Calculated properties

DFT-r2SCAN gives ThB2C in R-3m a cell volume (hexagonal axes) of 446.4 Å³ and a number of atoms in the cell of 36.
DFT-HSE06 predicts that bismuth molybdenum oxide (Bi2MoO6) in Fmm2, #42 has a cell volume (36 atoms) of 518.4 Å³.
DFT-PBEsol gives cotunnite (PbCl2) a cell volume of 306.4 Å³ and a number of formula units Z of 4.
DFT-r2SCAN gives TlYCl2F2 in P4/mmm, #123 a cell volume (Z = 1) of 160.4 Å³.
AM05 gives magnesium zirconium nitride (MgZr3N) in Pm-3m, #221 a cell volume (Z = 1) of 90.02 Å³.
DFT-r2SCAN gives TaMn4Pt in F-43m a cell volume of 296.7 Å³ and a number of atoms in the cell of 24.
DFT-PBE gives hafnium zirconium nitride (HfZrN2) in P-6m2, #187 a cell volume (4 atoms) of 47.64 Å³ and a volume per atom of 11.91 Å³.
DFT (LDA) predicts that intermetallic TiNbCo4 in F-43m, #216 has a cell volume (Z = 4) of 280.3 Å³ and a volume per atom of 11.68 Å³.
DFT-PBEsol gives SiO2 in Fddd, #70 a cell volume of 665.1 Å³, a number of atoms in the cell of 48 and a volume per atom of 13.86 Å³.
LAK gives A15 V3Ir a cell volume (8 atoms) of 110.7 Å³.
PET-OMat-S (machine-learned potential) gives intermetallic MoFeIr2 in I-4m2, #119 a cell volume (8 atoms) of 109.8 Å³.
DFT-r2SCAN predicts that strontium manganese nitride (Sr4MnN4) in P-1, #2 has a cell volume of 344.5 Å³ and a number of atoms in the cell of 18.
MACE-MPA-0 (machine-learned potential) gives zirconium niobium molybdenum nitride (ZrNbMo2N4) in P-3m1, #164 a cell volume (Z = 2) of 174.6 Å³.
DFT-r2SCAN predicts that K4MgCl6 in R-3c has a cell volume (hexagonal axes, Z = 6) of 1843 Å³ and a volume per atom of 27.93 Å³.
DFT (LDA) predicts that Heusler Pd2TiSn has a cell volume of 252.6 Å³ and a number of formula units Z of 4.
AM05 predicts that rock-salt EuTe has a cell volume (8 atoms) of 262.8 Å³.
DFT-HSE06 predicts that Li8SnGeO8 in Amm2, #38 has a cell volume of 360.1 Å³, a number of formula units Z of 2 and a volume per atom of 10.00 Å³.
SevenNet-l3i5 (machine-learned potential) predicts that magnesium cadmium mercury telluride (MgCd2Hg3Te6) in P3m1, #156 has a cell volume (12 atoms) of 437.6 Å³.
DFT-PBEsol predicts that intermetallic NbCo5 in Cmmm, #65 has a cell volume of 135.2 Å³ and a number of formula units Z of 2.
r2SCAN+rVV10 predicts that InBS3 in C2/c has a cell volume (Z = 8) of 783.2 Å³.
r2SCAN+SOC predicts that Ca2IrRhN2 in Pmmm has a cell volume (Z = 1) of 97.47 Å³.
DFT-PBEsol gives intermetallic Co4PdRu3 in P-6m2, #187 (remark: not the ground state) a cell volume of 97.00 Å³ and a number of formula units Z of 1.
DFT-r2SCAN gives intermetallic LuCoRuSn in F-43m, #216 a cell volume of 265.8 Å³ and a number of formula units Z of 4.
DFT-r2SCAN gives InGaSc5Sb7 in R3m a cell volume (hexagonal axes) of 1460 Å³ and a number of atoms in the cell of 42.